optB88-vdW predicts that TiSn₃S₄Te₄ (space group No. 12) has a conventional cell volume (Z = 2) of 694.3 Å³ and a volume per atom of 28.93 Å³.
TM gives FeCo2PtN (space group P4/mmm) a conventional cell volume (5 atoms) of 54.33 Å³ and a volume per atom of 10.87 Å³.
PET-OMat-S (machine-learned potential) gives Ce₃GeN (space group No. 221) a conventional cell volume (5 atoms) of 110.9 Å³.
PET-OMat-S (machine-learned potential) gives plutonium rhodium boride (PuRh₃B₂) (space group No. 191) a conventional cell volume (Z = 1) of 79.81 Å³.
r2SCANh gives gallium tantalum oxide (GaTaO₄) (space group No. 109) a conventional cell volume of 258.2 Å³ and a number of atoms in the cell of 24.
r2SCAN predicts that Nb₂VCN₂ (space group No. 187) has a conventional cell volume (Z = 1) of 61.98 Å³.
MACE-MPA-0 (machine-learned potential) gives KCuSe (space group P4/nmm) a conventional cell volume (Z = 2) of 141.7 Å³ and a volume per atom of 23.61 Å³.
r2SCAN+D3(BJ) gives KBiO2 (space group C2/c) a conventional cell volume (16 atoms) of 295.9 Å³.
r2SCAN+rVV10 predicts that Sr2AgO3 (space group Immm) has a conventional cell volume of 185.3 Å³ and a number of formula units Z of 2.
r2SCAN+U predicts that BaLaAlTiO6 (space group F-43m) has a conventional cell volume of 473.2 Å³ and a number of atoms in the cell of 40.
PBE predicts that Mo2Al3 (space group I4/mmm) has a conventional cell volume of 154.9 Å³ and a number of formula units Z of 2.
LDA predicts that zinc nickel antimonide (ZnNi₂Sb) (space group No. 225) has a conventional cell volume of 210.3 Å³ and a number of atoms in the cell of 16.
PBEsol predicts that cobalt germanide (CoGe₄) (space group No. 152) has a conventional cell volume (Z = 3) of 238.1 Å³.
r2SCAN predicts that Rb2AuSn (space group Cmcm) has a conventional cell volume of 638.4 Å³ and a number of atoms in the cell of 16.
PBEsol gives AuNi2Sn2 (space group Pmma) a conventional cell volume (Z = 2) of 163.5 Å³.
r2SCAN+rVV10 gives TlBiIn2I6 (space group R3) a conventional cell volume (hexagonal axes, Z = 3) of 1357 Å³.